Calculated properties

Task: estimate the r²SCAN result for MgAuGaSe3 [Cm].
Answer: cell volume V (12 atoms) 302.7 Å³ and volume per atom 25.23 Å³

Q: What does r²SCAN give for Y4Sc2O9 [P21/c]?
A: The cell volume V (Z = 4) is 864.5 Å³.